First-principles data

Cs3NaZn2Sn2 (Pm) was studied in r2SCAN meta-GGA, where its me* equals 0.80 m0.